Crystal  Symmetry  Method  Remark  Result
B2 Fe3  Pnma, no. 62  DFT-PBE  -  cell volume V 177.0 Å³; number of atoms in the cell 20
Cu1 Rb1 Se3 Zr1  Cmcm, no. 63  DFT (r2SCAN)  -  unit-cell volume 613.4 Å³; number of atoms in the cell 24; volume per atom 25.56 Å³
Al3 Cu1 Ga2 Y3  P-62m, no. 189  MACE-MPA-0 (machine-learned potential)  -  unit cell volume (Z = 1) 180.5 Å³
wurtzite gallium(III) antimonide  -  PBE+D3  -  volume of the unit cell 118.5 Å³; number of atoms in the cell 4; volume per atom 29.62 Å³
Au3Cd2  I4/mmm  DFT-PBEsol  doubtful: it relaxed to a cell whose proportions differ from the given one's by over 8%  unit-cell volume (Z = 2) 179.5 Å³; volume per atom 17.95 Å³
InGa2PAs2  Imm2  DFT (r2SCAN)  -  volume of the conventional unit cell 283.7 Å³; number of formula units Z 2
Ag4 Au5  I4/mmm, no. 139  PET-MAD-S 1.6 (machine-learned potential)  -  unit cell volume (18 atoms) 317.1 Å³
Al1 Au2 Zr1  Immm, no. 71  PET-OMAD-S (machine-learned potential)  -  unit cell volume 141.5 Å³; number of formula units Z 2; volume per atom 17.68 Å³
NaLi2NbO4  P3121  hybrid DFT (HSE06)  -  volume of the unit cell (Z = 3) 302.9 Å³; volume per atom 12.62 Å³
TaMoCN  R3m  DFT-PBEsol  -  unit cell volume (hexagonal axes) 127.3 Å³; number of atoms in the cell 12
Y2O2Te (yttrium oxytelluride)  I4/mmm, no. 139  PET-OMAD-S (machine-learned potential)  -  conventional cell volume 183.1 Å³; number of formula units Z 2
As1 La6 S5  C2/m, no. 12  PET-OMat-S (machine-learned potential)  -  unit-cell volume (24 atoms) 626.7 Å³